Simulation summary

[r²SCAN] InSn₂Te₃ [P-3m1]: cell volume V (6 atoms) = 189.0 Å³
[r²SCAN] CsBeAuS₂ [Cmme]: cell volume V (20 atoms) = 487.6 Å³
[RPBE] FeCoNi₂ [Pmm2]: cell volume V (12 atoms) = 137.2 Å³
[SevenNet-0 (machine-learned potential)] BaLu₂O₂ [I4/mmm]: cell volume V = 240.2 Å³, number of formula units Z = 2
[r²SCAN] Nb₅Au₂ [I4/mmm]: cell volume V (Z = 2) = 250.0 Å³, volume per atom = 17.86 Å³
[r²SCAN+U+rVV10] LiVMoCl6 [P312]: cell volume V (9 atoms) = 203.1 Å³
[r²SCAN+U] Lu2V2O7 [P1]: cell volume V (22 atoms) = 306.2 Å³
[r²SCAN] SrTa₃O₄ [Cmmm]: cell volume V = 882.6 Å³, number of atoms in the cell = 64
[LDA+U] double perovskite Ba₂NiWO₆: cell volume V (Z = 4) = 503.0 Å³
[LAK] Pb₆S₂SeTe₃ [C2/m]: cell volume V = 801.3 Å³, number of atoms in the cell = 24, volume per atom = 33.39 Å³
[MACE-MPA-0 (machine-learned potential)] Li₁₂Cl₉IBr₂ [C2/m]: cell volume V = 899.2 Å³, number of atoms in the cell = 48, volume per atom = 18.73 Å³
[r²SCAN] NaCu₅S₃ [P6₃22]: cell volume V = 289.4 Å³, number of atoms in the cell = 18